Formula & Space group & Case & Method & Remark & Result \\
\hline
In6AlSb7 & P1 & neutral In vacancy (site 4 of 6), 28-atom cell & DFT (PBEsol) & - & mean radial shift ⟨Δr⟩ of the defect's first neighbours (negative if inward) -0.504 angstrom; displacement d_max of the most displaced host atom 0.640 angstrom \\
CdHg2Se2Te & Cmc21, orthorhombic & - & r²SCAN+rVV10 & - & bulk elastic modulus 49 GPa \\
Mn24Ta5 & I-43m, cubic & - & DFT (r2SCAN) & - & per-atom electron population of the occupied Ta(5d) states 4.3; barycentre of the filled part of the Ta 5d band referenced to the Fermi energy -2.20 eV; per-atom electron population of the occupied Mn(3d) states 5.7; barycentre of the filled part of the Mn 3d band referenced to the Fermi energy -2.92 eV \\
AgLa4PdSn8 & Cm, monoclinic & - & vdW-DF-cx & - & electronic DOS in a window of about ±0.4 eV centered on the Fermi energy 0.410 states/eV per atom \\
HgOTl & C2/m, monoclinic & at 300 K & r²SCAN+rVV10 & - & lattice thermal conductivity along the a axis 2.7 W m-1 K-1; lattice thermal conductivity along the b axis 1.4 W m-1 K-1; c-axis lattice thermal conductivity 1.9 W m-1 K-1 \\
Cu3TaTe3Se & R3m & holes & r²SCAN + SOC & The undoped crystal's own electrons and holes change the coefficient by 10 μV/K or more up to 10¹⁸ per cm³ at 900 K, and the second set's often at heavier doping and lower temperature too. Those values hang on the gap, and on giving electrons and holes the same relaxation time. r2SCAN usually makes a gap too narrow. HSE06 gives these bands a gap of 1.60 eV & S at carrier concentration 1e+18 cm⁻³ and T = 600 K 500 uV/K; S at carrier concentration 1e+19 cm⁻³ and T = 600 K 307 uV/K; S at carrier concentration 1e+20 cm⁻³ and T = 600 K 154 uV/K; S at carrier concentration 1e+21 cm⁻³ and T = 600 K 95 uV/K \\
CuNi3 & Pmmm, orthorhombic & - & DFT (r2SCAN) & - & CIELAB lightness 84; a* 2; b* (CIELAB color) 1; metric chroma C*_ab 3 \\
Pt3Se4 & R-3m, rhombohedral & - & r²SCAN+rVV10 & - & ρλ along the worst axis 47.4 ×10⁻¹⁶ Ω m² \\
InY2Zn & P4/mmm, tetragonal & -1.2% uniaxial strain along [001] & HISS & - & min. optical phonon freq. at Γ (imag. as negative) 108.1 cm-1 \\
Ga5Al2As5Sb2 & R3m & - & SG4 & - & volume per atom 24.3 Å³ per atom \\
CaPt3SrZn & R3m, rhombohedral & at 5 GPa & revTPSS & - & volume per atom 18.1 Å³ per atom \\
Ag3SSe3V & R3m, rhombohedral & - & r²SCAN+rVV10 and r²SCAN & signs depend on the cell's orientation & piezoelectric strain coefficient d15 11.2 pC/N; piezoelectric strain coefficient d22 8.4 pC/N; piezoelectric strain coefficient d31 6.2 pC/N; piezoelectric strain coefficient d33 -10.7 pC/N \\
As6Ca5Ga2 & Pbam, orthorhombic & - & DFT (r2SCAN) & - & α_e 0.514; polaron binding energy for electrons 14 meV; electron effective mass including polaronic renormalisation 0.33 m0; hole polaron coupling constant (Froehlich alpha) 0.762; polaron binding energy for holes 21 meV; polaron effective mass m_p* (holes) 0.57 m0 \\
AgMg5S6 & C2/m, monoclinic & - & DFT (r2SCAN) & - & ratio of absorption cross-section to particle volume for a small sphere suspended in water at wavelengths of 400 to 700 nm 5.4 μm²/μm³; ratio of absorption cross-section to particle volume for a small sphere suspended in water at wavelengths of 700 to 1350 nm 9.9 μm²/μm³ \\
As4MgSn2Zn & I-4, tetragonal & substitutional aluminum on the tin site, site 2d at 0 0.5 0.75 & hybrid DFT (HSE06) & - & acceptor ionization energy (0/1−) 0.02 eV; E_CBM - E(0/1−) 0.95 eV \\
InNSc2 & P63/mmc, hexagonal & - & DFT (r2SCAN) & - & ε_1 at 633 nm 1.3; imaginary dielectric function ε_2(633 nm) 14 \\
NbTi3Zn & C2/m, monoclinic & - & DFT (r2SCAN) & - & elastic modulus c46 9.1 GPa \\
In6LaY & P4/mmm, tetragonal & - & DFT (r2SCAN) & - & main component V_zz of the EFG tensor at La 2.19 ×10²¹ V/m²; asymmetry parameter of the electric field gradient at La 0.00; absolute value of the nuclear quadrupole coupling constant of lanthanum 10.9 MHz; max. NQR freq. (La) 2.34 MHz; main component V_zz of the EFG tensor at Y -1.49 ×10²¹ V/m²; asymmetry parameter of the electric field gradient at Y 0.00 \\
MgBr2·9H2O & C2/c, monoclinic & - & r²SCAN+rVV10 & - & electron effective mass 0.44 m0 \\
AlSc2 & P63/mmc, hexagonal & - & DFT (PBE) & - & magnetization M 0.00 μB/atom \\
V2MoCo & P4/mmm & - & DFT (r2SCAN) & - & CIELAB lightness 84; a* -1; b* (CIELAB color) 6; metric chroma C*_ab 6 \\
Al2S3 & Cc & - & DFT (r2SCAN) & - & per-atom electron population of the occupied Al(3p) states 1.6; per-atom electron population of the occupied S(3p) states 4.7; normalized first moment of the occupied S 3p projected density of states about the VBM -2.50 eV \\
Ge2IrLu2 & C2/m, monoclinic & - & PBEsol+DMFT at 600 K with a fixed double counting, paramagnetic & - & charge gap of the paramagnetic DMFT solution 0.0 eV; m*/m_band (DMFT) 1.00; DMFT electronic specific heat coefficient per formula unit 4.9 mJ/(mol K²); instantaneous on-site magnetic moment m_inst (DMFT) 1.27 μ_B; long-lived local magnetic moment (DMFT) 0.00 μ_B \\
Ag2Cu4F9 & C2/c, monoclinic & - & DFT (r2SCAN) & - & magnetization M 0.20 μB/atom \\